KLi2SbSe2S2 (Fmm2) / r2SCAN+D3(BJ) / hole effective mass (harmonic mean over directions) 1.346 m_e / Γ-point frequency of the computational cell's topmost phonon branch 381.7 1/cm / energy of mixing ΔE_mix (reference states: KLi2SbSe4 and KLi2SbS4, both in space group I-42m) 5.270 meV/atom